Computed values

Task: estimate the r2SCAN+U result for V2O3F (Cmcm) (at 600 K).
Answer: third-order anharmonic force in classically sampled thermal configurations as a percent of the harmonic force 21, percent 4-phonon contribution to τ⁻¹ of heat-carrying phonons 8 and percentage of κ_lat carried by phonon coherences 7

Task: estimate the r²SCAN result for yttrium orthoaluminate (Pnma) (300 K).
Answer: third-order anharmonic force in classically sampled thermal configurations as a percent of the harmonic force 12, percent 4-phonon contribution to τ⁻¹ of heat-carrying phonons 3 and percentage of κ_lat carried by phonon coherences 5